Calculated properties

| Compound | Symmetry | Theory | Result |
|---|---|---|---|
| Si3GeO8 | C2/m | PBE+rVV10L | unit cell volume (24 atoms) 201.2 Å³; volume per atom 8.383 Å³ |
| Ti-Pd compound Ti<sub>3</sub>Pd<sub>5</sub> | P4/mmm | MEAM (force field) | unit cell volume (8 atoms) 121.9 Å³; volume per atom 15.23 Å³ |
| CsRbClBr | P4/mmm | DFT-LDA | unit cell volume 152.7 Å³; number of formula units Z 1; volume per atom 38.17 Å³ |
| SrRuIrO6 | P312 | MACE-MPA-0 (machine-learned potential) | conventional cell volume (9 atoms) 131.5 Å³ |
| α-Ti | P6<sub>3</sub>/mmc | DFT (PBEsol) | unit cell volume 33.45 Å³; number of atoms in the cell 2 |
| cubic perovskite BaPbO<sub>3</sub> | - | MACE-MPA-0 (machine-learned potential) | conventional cell volume (Z = 1) 82.39 Å³ |
| MgGeN2 | P3m1 | r2SCAN+D3(BJ) | cell volume (Z = 1) 47.14 Å³ |
| Y-Pd-Sn compound YPdSn | Pnma | DFT (r2SCAN) | volume of the conventional unit cell 264.7 Å³; number of atoms in the cell 12 |